Computed values

film of P212121 barium metasilicate (001) on I-42d copper gallium sulfide (103); r²SCAN+rVV10 with HSE06 band edges; VBO (BaSiO3 relative to CuGaS2): -2.69 eV; CBO (BaSiO3 relative to CuGaS2): 1.59 eV
film of C2/c yttrium niobate (22-1) on P-3m1 CaMg2As2(0001), fit 2; r²SCAN+rVV10 with HSE06 band edges; VBO (YNbO4 relative to CaMg2As2): -3.79 eV; CBO (YNbO4 relative to CaMg2As2): -0.448 eV
film of Fm-3m magnesium oxide (100) on R-3m RbLaS2(10-14); r²SCAN+rVV10 with HSE06 band edges; VBO (MgO relative to RbLaS2): -1.11 eV; CBO (MgO relative to RbLaS2): 2.15 eV
R3m GeTe(11-20) on Fdd2 Au2O3(010); r²SCAN+rVV10 with HSE06 band edges; VBO (GeTe relative to Au2O3): 1.52 eV; CBO (GeTe relative to Au2O3): -0.28 eV